- amorphous Ge<sub>17</sub>Sb<sub>33</sub>S<sub>50</sub>: r²SCAN+rVV10 (remark: a learned potential made the glass) density 4.11 g/cm³